{"compound": "HfYbNa2F8", "space_group": "I-4", "method": "DFT-r2SCAN", "unit-cell volume (24 atoms) [Å³]": 317.3}
{"compound": "Sc2CS", "space_group": "R-3m", "method": "DFT-r2SCAN", "unit-cell volume (hexagonal axes) [Å³]": 184.0, "number of atoms in the cell": 12}
{"compound": "Y2CuO4", "space_group": "Cmce", "method": "DFT-r2SCAN", "unit-cell volume [Å³]": 349.7, "number of formula units Z": 4}
{"compound": "zinc-blende beryllium selenide", "method": "DFT-r2SCAN", "unit-cell volume (8 atoms) [Å³]": 137.6}
{"compound": "Cr3O5", "space_group": "C2/m", "method": "r2SCAN+U", "unit-cell volume (Z = 2) [Å³]": 171.4}
{"compound": "Cu2ZnSnS4", "space_group": "I-42m", "method": "revPBE+D3(BJ)", "unit-cell volume (Z = 2) [Å³]": 309.2}
{"compound": "MgCuAgI4", "space_group": "I-4", "method": "PET-MAD-S 1.6 (machine-learned potential)", "unit-cell volume (14 atoms) [Å³]": 490.8, "volume per atom [Å³]": 35.06}
{"compound": "CoFeSi4", "space_group": "I422", "method": "DFT (LDA)", "unit-cell volume [Å³]": 140.3, "number of atoms in the cell": 12}
{"compound": "FeAuSb4", "space_group": "P2/m", "method": "WC", "unit-cell volume [Å³]": 137.0, "number of atoms in the cell": 6}
{"compound": "Ca2AuGa", "space_group": "Amm2", "method": "DFT-PBEsol", "unit-cell volume (Z = 2) [Å³]": 200.1}
{"compound": "zirconium tetrachloride (ZrCl4)", "space_group": "P21212", "method": "r2SCAN+rVV10", "unit-cell volume (Z = 6) [Å³]": 801.3, "volume per atom [Å³]": 26.71}
{"compound": "Ga4Cd3ZnMg4", "space_group": "P-43m", "method": "PET-OMAD-S (machine-learned potential)", "unit-cell volume [Å³]": 254.5, "number of formula units Z": 1, "volume per atom [Å³]": 21.20}
{"compound": "InAu3", "space_group": "I4/mmm", "method": "DFT-PBEsol", "unit-cell volume (Z = 4) [Å³]": 286.4}
{"compound": "GeSiO4", "space_group": "I41md", "method": "DFT-PBE", "unit-cell volume [Å³]": 213.2, "number of formula units Z": 4, "volume per atom [Å³]": 8.885}
{"compound": "Co2Rh3Ru3", "space_group": "R-3m", "method": "SevenNet-l3i5 (machine-learned potential)", "unit-cell volume (hexagonal axes) [Å³]": 324.4, "number of formula units Z": 3}
{"compound": "Pb4Sn2S2Te3Se", "space_group": "C2", "method": "HSE12", "unit-cell volume [Å³]": 734.0, "number of formula units Z": 2}
{"compound": "rock-salt lutetium monoselenide", "space_group": "Fm-3m", "method": "DFT-PBE", "unit-cell volume (Z = 4) [Å³]": 177.0}
{"compound": "ordered Mg0.5Hg0.25Zn0.25Se", "space_group": "P3m1", "method": "DFT-PBEsol", "unit-cell volume [Å³]": 206.5, "number of atoms in the cell": 8, "volume per atom [Å³]": 25.82}
{"compound": "InAl2P2As", "space_group": "Imm2", "method": "GFN1-xTB (tight binding)", "unit-cell volume [Å³]": 277.4, "number of formula units Z": 2}
{"compound": "Mo5TiTa2", "space_group": "I4/mmm", "method": "DFT-PBEsol", "unit-cell volume (16 atoms) [Å³]": 252.5}
{"compound": "Sn2GeSe3", "space_group": "P-3m1", "method": "rev-vdW-DF2", "unit-cell volume [Å³]": 160.0, "number of atoms in the cell": 6}
{"compound": "NiCaH3", "space_group": "Pm-3m", "method": "DFT-r2SCAN", "unit-cell volume (Z = 1) [Å³]": 42.96, "volume per atom [Å³]": 8.591}
{"compound": "LaSrAgTeO6", "space_group": "F-43m", "method": "SevenNet-0 (machine-learned potential)", "unit-cell volume [Å³]": 580.6, "number of formula units Z": 4}
{"compound": "Mg4SSe2Te", "space_group": "C222", "method": "DFT-PBEsol", "unit-cell volume [Å³]": 1285, "number of formula units Z": 6}
{"compound": "In3KTe5", "space_group": "P213", "method": "r2SCAN+rVV10", "unit-cell volume [Å³]": 1293, "number of formula units Z": 4}
{"compound": "Zn4MgS4Se", "space_group": "R3m", "method": "MACE-MPA-0 (machine-learned potential)", "unit-cell volume (hexagonal axes) [Å³]": 646.2, "number of formula units Z": 3}
{"compound": "GeSnO3", "space_group": "Pm-3m", "method": "DFT-PBE", "unit-cell volume (5 atoms) [Å³]": 66.70}
{"compound": "InGaAlVAs4", "space_group": "Pm", "method": "r2SCAN0", "unit-cell volume (8 atoms) [Å³]": 193.3, "volume per atom [Å³]": 24.17}
{"compound": "ordered Sn0.2Ge0.8Se0.4Te0.6", "space_group": "Cm", "method": "DFT-r2SCAN", "unit-cell volume (20 atoms) [Å³]": 547.8}
{"compound": "Al2In2Si11C11O6", "space_group": "P3m1", "method": "r2SCAN+rVV10", "unit-cell volume (Z = 1) [Å³]": 342.4, "volume per atom [Å³]": 10.70}
{"compound": "NaCl-type silver iodide", "method": "DFT-PBEsol", "unit-cell volume (Z = 4) [Å³]": 214.3}
{"compound": "Fr5Br4I", "space_group": "Immm", "method": "DFT-PBEsol", "unit-cell volume [Å³]": 1026, "number of formula units Z": 2}